Q: What does r2SCAN with HSE06's shift give for amorphous Ge14S47Se23Te16 (remark: a learned potential made the glass; this method failed a lab check: Tauc gap, between like materials)?
A: The calculated optical band gap (Tauc) is 1.384 eV.

Q: What does r2SCAN+rVV10 with HSE06 band edges give for γ-Li3PO4(100) on wurtz-stannite Cu2CdSiS4(110)?
A: The valence band offset of Li3PO4 with respect to Cu2CdSiS4 is -2.42 eV and the conduction band offset of Li3PO4 with respect to Cu2CdSiS4 is 3.19 eV.

Task: estimate the r2SCAN+U result for K2MnNb6Cl18 in R-3.
Answer: hull distance 0.0 meV/atom and density 3.54 g cm⁻³

Q: What does PBEsol+DMFT give for Pt4NiAl2Si3 in Amm2?
A: The maximum dynamically screened moment of a d shell in the paramagnetic state is 0.027 μ_B, the maximum short-time (τ = 0) d-shell moment is 0.925 μ_B and the mass enhancement m*/m is 1.019.

Task: estimate the r2SCAN and r2SCAN+rVV10 result for CsTmSiS4 in P2_12_12_1.
Answer: clamped-ion dielectric permittivity ε(∞) 4.33, ionic dielectric constant 4.70, real part of the refractive index 2.08, double refraction 0.206, R (below E_g) 0.123 and optical polarizability 22.8 Å³ per formula unit

Q: What does r2SCAN give for SrMg2RhGa in P4/mmm?
A: The d ln M/d ln V is -0.74 and the bulk modulus under hydrostatic loading is 55.8 GPa.

Task: estimate the HSE06 result for K2LiIrH6 in P-3m1.
Answer: calculated band gap E_g 4.63 eV

Task: estimate the HSE06 result for KBPO4F in Cc.
Answer: calculated band gap E_g 8.23 eV

Task: estimate the r2SCAN+rVV10 result for Zr3AsTe3 in P6_3/m.
Answer: density 6.04 g cm⁻³, formation energy with respect to competing phases 20 meV/atom, cohesive energy 5.22 eV/atom and N(E_F) 0.52 per eV per atom

Q: What does r2SCAN+rVV10 with HSE06 band edges give for P-4m2 Si3Ge(112) [diamond structure (110)] on F-43m GaAs(110) (remark: not checked against measurements)?
A: The valence band offset of Si3Ge with respect to GaAs is -0.01 eV and the conduction band offset of Si3Ge with respect to GaAs is -0.50 eV.

Q: What does RPA@r2SCAN give for Mg2LaTaO6 in R-3?
A: The E_f is -3.13 eV/atom.

Task: estimate the r2SCAN result for La8FeCo2 in C2/m.
Answer: magnetic moment 0.00 μ_B/atom

Task: estimate the r2SCAN result for KRaSiO3(OH) in P2_1.
Answer: hull distance 25 meV/atom, cohesive energy 5.10 eV/atom, density 4.67 g cm⁻³ and E_form (SOC) -2.517 eV/atom

Task: estimate the PBEsol+DMFT result for Pt2PdCu3 in P4/mmm.
Answer: maximum dynamically screened moment of a d shell in the paramagnetic state 0.017 μ_B, maximum short-time (τ = 0) d-shell moment 0.558 μ_B and mass enhancement m*/m 1.002

Q: What does HSE06+D3(BJ) give for AsSeCl in P2_1/m?
A: The calculated band gap E_g is 1.66 eV.

Task: estimate the HSE06 + SOC result for Rb2SiAs2 in Ibam.
Answer: intrinsic Seebeck coefficient at 900 K -168 μV/K

Task: estimate the G0W0 from r2SCAN, with spin-orbit coupling where it matters, at 300 K result for Na4CdP2 in Cc (start: r²SCAN, carriers: electrons).
Answer: conduction-band density of states mass from G₀W₀ 0.13 mₑ

Task: estimate the r2SCAN result for TaAuZn2 in P4mm.
Answer: L* 79, CIE 1976 a* coordinate 0.00, CIELAB b* 5 and CIELAB chroma C* 5

Q: What does r2SCAN+rVV10 with HSE06 band edges give for a tetragonal MoO2(001) contact on B1 KI(100) (remark: this method failed a lab check: a barrier's change between two metals on one substrate)?
A: The electron injection barrier is 2.26 eV and the hole injection barrier is 2.46 eV.

Task: estimate the r2SCAN, quasi-harmonic to first order result for Sc6IrO12 in R-3.
Answer: α_V/3 at room temperature (r2SCAN) 7.0 ×10⁻⁶ K⁻¹, mean α_L (r²SCAN, 300–1000 K) 8.4 ×10⁻⁶ K⁻¹, mode-averaged Grüneisen parameter at room temperature calculated with the r²SCAN functional 1.31 and (∂P/∂T)_V at room temperature (r2SCAN) 3.63 MPa/K

Q: What does AM05 give for Ti4CrMoFe2 in P4/mmm (remark: doubtful: it includes the strain energy of another functional's geometry)?
A: The E_f is -0.19 eV/atom.

Q: What does r2SCAN+rVV10 give for the (331) surface of Heusler Co2MnSi in Fm-3m?
A: The work function φ is 4.42 eV.

Task: estimate the PBEsol+DMFT result for Ta2NbAsP2 in Amm2.
Answer: maximum dynamically screened moment of a d shell in the paramagnetic state 0.000 μ_B, maximum short-time (τ = 0) d-shell moment 1.716 μ_B and mass enhancement m*/m 1.031

Task: estimate the r2SCAN+SOC result for a substitutional hafnium impurity at the titanium site (Hf_{Ti}) in TiNi4Cu in F-43m (1 in 4).
Answer: substitution energy E_sub -0.65 eV

Q: What does r2SCAN+rVV10 give for cubic CoGa(110)/hexagonal BeO(10-10) (remark: this method failed a lab check: work of separation)?
A: The separation work is 0.58 J/m^2.

Task: estimate the r2SCAN result for TaCo4Al3 in I4/mmm.
Answer: Co-site μ_spin magnitude (incl. SOC) 0.77 μ_B and total spin magnetic moment with spin-orbit coupling 2.27 μB per formula unit

Task: estimate the r2SCAN result for TbAuAl in Pnma.
Answer: electronic DOS at the Fermi energy 0.51 per eV per atom

Task: estimate the LDA result for Ag2PbMnCl6 in R-3.
Answer: largest atomic spin magnetic moment 4.746 μ_B

Task: estimate the PBEsol result for Ti2Co4GaAl in I-4m2.
Answer: magnetic moment 0.19 μ_B/atom

Task: estimate the r2SCAN result for Y2MnAg in P4/mmm.
Answer: site-resolved magnetic moment (Y) -0.13 μ_B and site-resolved magnetic moment (Mn) 4.20 μ_B

Q: What does the study of a defect (r2SCAN, against HSE06's band edges) give for a sodium interstitial defect (Na_{i}) in Ag2HgSiTe4 in I-42m?
A: The defect formation energy (DFE) with E_F at the center of the band gap, under defect-favoring growth conditions is 0.71 eV and the midgap interstitial formation energy E_form relative to the elemental phase is -1.20 eV.

Task: estimate the r2SCAN result for CoInSb in F-43m.
Answer: shear modulus 40.8 GPa, E 104 GPa, transverse contraction ratio 0.27, density 8.37 g cm⁻³, bulk modulus under hydrostatic loading 75.2 GPa and universal anisotropy index A^U 0.18